Calculated properties

Calculations on NiPt (P4/nmm) with r²SCAN yield an elastic constant (C11) of 385 GPa, an elastic constant (C12) of 154 GPa, an elastic constant (C13) of 203 GPa, an elastic constant (C33) of 275 GPa, an elastic constant (C44) of 122 GPa and an elastic constant (C66) of 90.6 GPa.
With r²SCAN, we obtain for SrPd3AgIn (P-6m2) a volume of 20 Å³/atom.
Calculations on cubic perovskite FeO3Sr (#221) with r²SCAN yield a magnon bandwidth of 280 meV.
With r²SCAN, we obtain for the (001) surface of K2IrO4 (C2/m) (17.4 Å film) a work function of 3.2 eV.